1. monoclinic Ag2Au7Cu intermetallic (Pm): r²SCAN+SOC (remark: doubtful: it includes the strain energy of another functional's geometry) ΔH_mix relative to Ag9Cu (P2/m) and Au9Cu (P2/m) -44.51 meV per atom